DFT results

formula	symmetry	functional	remark	result
trigonal Ge<sub>5</sub>C	P3m1	MACE-MPA-0 (machine-learned potential)	-	cell volume V (6 atoms) 115.8 Å³; volume per atom 19.30 Å³
FeSi2C6P6	P-31m	r2SCAN+rVV10	-	cell volume V 266.6 Å³; number of formula units Z 1
chalcopyrite SnZnN<sub>2</sub>	-	SevenNet-l3i5+D3(BJ) (machine-learned potential)	-	cell volume V (16 atoms) 218.1 Å³
cubic MoAg<sub>2</sub>O<sub>4</sub>	-	DFT-HSE06	-	cell volume V 827.7 Å³; number of formula units Z 8
triclinic Hf<sub>2</sub>MnKF<sub>11</sub>	P-1	PBE+U	-	cell volume V 237.0 Å³; number of atoms in the cell 15
rhombohedral MnAg<sub>2</sub>TeO<sub>6</sub>	R3	SevenNet-0+D3(BJ) (machine-learned potential)	-	cell volume V (hexagonal axes) 389.5 Å³; number of formula units Z 3
CrB-type YGe	-	optB88-vdW	-	cell volume V (8 atoms) 185.9 Å³
DyNiTl	P-62m	DFT-r2SCAN	-	cell volume V 181.5 Å³; number of atoms in the cell 9
trigonal AlGaInN<sub>3</sub>	P3m1	DFT-PBEsol	-	cell volume V 74.15 Å³; number of formula units Z 1; volume per atom 12.36 Å³
trigonal Al<sub>3</sub>CuNiCo	P3m1	EAM (force field)	-	cell volume V (6 atoms) 80.07 Å³
tetragonal Au<sub>2</sub>RuCo	I-4m2	DFT-HSE06	-	cell volume V 124.7 Å³; number of atoms in the cell 8; volume per atom 15.58 Å³
tetragonal Ru<sub>2</sub>Sc<sub>3</sub>Mg	P4/mmm	DFT-r2SCAN	-	cell volume V (Z = 1) 113.4 Å³
macedonite (TiPbO<sub>3</sub>)	-	rev-vdW-DF2	-	cell volume V (Z = 1) 64.03 Å³
hexagonal InAuO<sub>2</sub>	P6<sub>3</sub>/mmc	DFT (LDA)	-	cell volume V 112.9 Å³; number of formula units Z 2
Al2TaNbO8	Immm	r2SCAN-L	-	cell volume V 248.5 Å³; number of formula units Z 2
tetragonal Sn<sub>2</sub>Ca<sub>2</sub>AsP	P4mm	DFT-PBEsol	-	cell volume V 153.7 Å³; number of formula units Z 1
RbGeIO6	P312	DFT-r2SCAN	-	cell volume V (Z = 1) 141.2 Å³
orthorhombic PbSrAsI	Pmm2	PBE+D3(BJ)	-	cell volume V (Z = 1) 181.2 Å³
orthorhombic MoTa<sub>7</sub>Si<sub>16</sub>	P222	DFT-r2SCAN	-	cell volume V 346.3 Å³; number of formula units Z 1; volume per atom 14.43 Å³
rhombohedral Sc<sub>2</sub>MgNa<sub>2</sub>S<sub>5</sub>	R3m	r2SCAN+rVV10	-	cell volume V (hexagonal axes) 588.9 Å³; number of atoms in the cell 30; volume per atom 19.63 Å³
tetragonal YMg<sub>3</sub>Ca<sub>2</sub>	P4/mmm	DFT-PBEsol	-	cell volume V (Z = 1) 173.5 Å³
cubic Ir<sub>2</sub>Mg<sub>2</sub>Lu<sub>3</sub>Dy<sub>5</sub>	F-43m	DFT-r2SCAN	-	cell volume V 2511 Å³; number of atoms in the cell 96
rhombohedral Hf<sub>4</sub>CaO<sub>8</sub>	R-3m	CHGNet 0.3.0 (machine-learned potential)	doubtful: it relaxed to a cell whose proportions differ from the given one's by over 8%	cell volume V (hexagonal axes) 567.5 Å³; number of formula units Z 3
rhombohedral Zr<sub>8</sub>C<sub>5</sub>	R-3m	DFT-r2SCAN	-	cell volume V (hexagonal axes) 627.5 Å³; number of formula units Z 3
tetragonal SnGe<sub>2</sub>Si	I-42d	r2SCAN+rVV10	-	cell volume V 390.4 Å³; number of atoms in the cell 16
triclinic V<sub>8</sub>RbO<sub>16</sub>	P-1	PBE+U	-	cell volume V 307.0 Å³; number of formula units Z 1
PdFeCoNi	Pmmm	SevenNet-0 (machine-learned potential)	-	cell volume V (4 atoms) 49.10 Å³
CuAu5	C2/m	EAM (force field)	-	cell volume V (Z = 2) 194.1 Å³
tetragonal Co<sub>3</sub>Mn<sub>3</sub>Si<sub>2</sub>	P-4m2	DFT-PBEsol	-	cell volume V 86.37 Å³; number of atoms in the cell 8
orthorhombic BiAlK	Pbcm	DFT-r2SCAN	-	cell volume V 2465 Å³; number of formula units Z 24
orthorhombic Fe<sub>3</sub>MgO<sub>4</sub>	Pmn2<sub>1</sub>	r2SCAN+U	-	cell volume V (16 atoms) 186.6 Å³; volume per atom 11.66 Å³
rhombohedral NbTaK<sub>2</sub>O<sub>6</sub>	R3m	DFT-PBE	-	cell volume V (hexagonal axes) 394.6 Å³; number of atoms in the cell 30; volume per atom 13.15 Å³